Computed values

Task: estimate the r2SCAN+rVV10 result for Ba2NpS6 (P42/nmc).
Answer: size of the spin moment per neptunium atom with spin-orbit interaction included 2.76 μB and total spin moment (SOC included) 2.86 μB per formula unit